First-principles data

Crystal & Symmetry & Method & Result \\
\hline
Hf3TiSb2As2 & P3m1 & r2SCAN meta-GGA & volume of the unit cell 168.3 Å³; number of atoms in the cell 8 \\
TcPd2PtO6 & Cmmm & r2SCAN meta-GGA & conventional cell volume 224.2 Å³; number of atoms in the cell 20; volume per atom 11.21 Å³ \\